{"compound": "monoclinic RbFeIrO6", "space_group": "C2, No. 5", "method": "DFT-HSE06", "calculated smallest direct gap [eV]": 1.73}
{"compound": "monoclinic CsSb", "space_group": "P21/c, No. 14", "method": "DFT-HSE06", "calculated smallest direct gap [eV]": 1.19, "expt.": "CsSb (P212121): band gap = 0.8 eV"}
{"compound": "orthorhombic MgCd2Se2S", "space_group": "Cmc21, No. 36", "method": "GW (G0W0 from r2SCAN)", "calculated smallest direct gap [eV]": 2.90, "quasiparticle weight at the valence band maximum": 0.78, "Z(CBM)": 0.81, "calculated band-gap energy (incl. SOC) [eV]": 2.82, "calculated lowest direct energy gap with spin–orbit effects [eV]": 2.82}
{"compound": "Fr2BePo2", "space_group": "Ibam", "method": "r2SCAN+rVV10", "calculated smallest direct gap [eV]": 1.84, "calculated band-gap energy (incl. SOC) [eV]": 1.15, "calculated lowest direct energy gap with spin–orbit effects [eV]": 1.23}
{"compound": "Rb2YNpO6", "space_group": "Fm-3m", "method": "DFT-HSE06", "calculated smallest direct gap [eV]": 3.06, "calculated band-gap energy (incl. SOC) [eV]": 2.67, "calculated lowest direct energy gap with spin–orbit effects [eV]": 2.71}
{"compound": "tetragonal Sr3GeO5", "space_group": "I4/mcm, No. 140", "method": "DFT-HSE06", "calculated smallest direct gap [eV]": 4.40, "calculated band-gap energy (incl. SOC) [eV]": 4.40}
{"compound": "rhombohedral Al6Ge5", "space_group": "R-3c, No. 167", "method": "DFT-HSE06", "calculated smallest direct gap [eV]": 1.12}
{"compound": "beta-Bi2Ti4O11", "method": "DFT-HSE06", "calculated smallest direct gap [eV]": 3.99, "calculated band-gap energy (incl. SOC) [eV]": 3.37, "expt.": "Bi2Ti4O11 (monoclinic, C2/c): optical gap = 3.24 eV (powder, UV-Vis diffuse reflectance)"}
{"compound": "Sr3RhO6", "space_group": "C2/m", "method": "DFT-HSE06", "calculated smallest direct gap [eV]": 1.61}
{"compound": "NdBiO2Cl2", "space_group": "P4mm", "method": "r2SCANh", "remark": "4f levels left out", "calculated smallest direct gap [eV]": 3.94, "calculated band-gap energy (incl. SOC) [eV]": 3.40}
{"compound": "orthorhombic HgPaCl4", "space_group": "Imma, No. 74", "method": "DFT-HSE06", "calculated smallest direct gap [eV]": 2.23}
{"compound": "monoclinic NaEuP4O12", "space_group": "P21/c, No. 14", "method": "DFT-r2SCAN", "calculated smallest direct gap [eV]": 0.84}
{"compound": "Li2PbThCl8", "space_group": "P-1", "method": "r2SCAN+rVV10", "calculated smallest direct gap [eV]": 4.32, "calculated band-gap energy (incl. SOC) [eV]": 3.77}
{"compound": "triclinic Zr(NH3)F4", "space_group": "P-1, No. 2", "method": "DFT-HSE06", "calculated smallest direct gap [eV]": 7.00, "calculated band-gap energy (incl. SOC) [eV]": 6.81}
{"compound": "monoclinic SrGaWO5", "space_group": "C2/c, No. 15", "method": "DFT-HSE06", "calculated smallest direct gap [eV]": 1.44}
{"compound": "cubic Sr3CaO4", "space_group": "Pm-3m, No. 221", "method": "DFT-HSE06", "calculated smallest direct gap [eV]": 4.86, "calculated band-gap energy (incl. SOC) [eV]": 4.84}